Calculations on chalcopyrite As<sub>2</sub>GeZn [I-42d] with vdW-DF-C09 yield a cell volume V (Z = 4) of 371.6 Å³ and a volume per atom of 23.23 Å³.